4H-carborundum, interstitial Co diffusion, q=0, unpaired electrons: 1 / CCSD(T) embedded in RPA+ (remark: this method missed its lab check) / migration energy within the (0 0 1) plane 2.19 eV
C15H13N3O5 (P-1, no. 2) / r2SCAN+rVV10 / m_e* 15.00 mₑ
diamond (carbon), +3% biaxial strain in the (110) plane, other dimensions held / r²SCAN / minimum optical phonon frequency ω_min at the Γ point (imaginary modes negative) 1211 cm^-1 / mean high-frequency relative permittivity 5.911 / mean long-wavelength refractive index 2.431 [expt.: unstrained C (diamond, Fd-3m): electronic permittivity 5.67 (square of refractive index, optical refractive index), refractive index 2.42 (visible light)]
Sc6Ir2O (P21/c, no. 14) / r²SCAN / plasma energy 1.71 eV / root mean square (RMS) electron velocity on the Fermi surface 1.71 ×10⁵ m/s / ρ_0λ product 30.7 ×10⁻¹⁶ Ω m² / minimum plasma frequency 1.53 eV / ħω_p (max) 1.83 eV / ρλ product along the best axis 27.1 ×10⁻¹⁶ Ω m²
As8Te3 (R-3m, no. 166), -4.5% biaxial strain in the (0001) plane / BEEF-vdW / theoretical energy gap 0.00 eV
PaS4I (P21/m) / r2SCAN+rVV10 / m_e* 6.50 mₑ
Au2Al (Pnnm, no. 58) / r²SCAN / average net Bader charge per Au atom -0.99 e / average net Bader charge per Al atom 1.97 e
H2AsPZrO6 (P3m1) / HSE06+BSE / electron–hole binding energy of the lowest direct excitonic state 1.099 eV / optical gap (lowest bright exciton) 5.366 eV / index of refraction at 589 nm (excitons included) 1.849
SrCaPd2In4 (Amm2) / r²SCAN (remark: metallic, and in good metals electrons carry most of the heat) / Pugh ratio (K/G) 2.13 / longitudinal sound velocity 3.72 km/s / sound velocity v_T (shear mode) 2.00 km/s / average sound velocity 2.23 km/s / Debye temperature 232 K / minimum lattice thermal conductivity κ_min 0.52 W/m·K
CaSn4Te5 (Immm, no. 71), holes / HSE06 with spin–orbit coupling / largest ratio of power factor to scattering time at 300 K with a thermopower of at least 100 μV/K in magnitude 2.4 ×10¹⁰ W/(m K² s)
AgFe3(CO3)4 (R32) / r2SCAN+U / total magnetic moment per atom 0.00 μB per atom
NiPt3 (P63/mmc, no. 194) / r²SCAN / cell volume per atom 14.5 Å³/atom
Ba2Sr3CaS6 (C2/m, no. 12) / r2SCAN+rVV10 / modulus of the calcium nuclear quadrupole coupling e²Qq/h 0.527 MHz / highest nuclear quadrupole resonance frequency of calcium 0.110 MHz
C2H2KN5O2 (P21/c, no. 14) / r2SCAN+rVV10 / bulk modulus K 20 GPa
RbY2InS4 (P-6m2, no. 187), +1% biaxial strain in the (11-20) plane / CHGNet 0.3.0 (machine-learned potential) / cell volume per atom 27.3 Å³/atom
Y2RhGa3 (Cm, no. 8) / r²SCAN / 11 component of the elastic stiffness tensor in Voigt notation 143 GPa / 12 component of the elastic stiffness tensor in Voigt notation 74.8 GPa / 13 component of the elastic stiffness tensor in Voigt notation 48.8 GPa / 22 component of the elastic stiffness tensor in Voigt notation 154 GPa / 23 component of the elastic stiffness tensor in Voigt notation 81.9 GPa / 33 component of the elastic stiffness tensor in Voigt notation 142 GPa